RPBE gives the (001) La$_4$Sb$_2$Te surface (I-42d) an E$_{ad}$ of N using RPBE of -2.32 eV.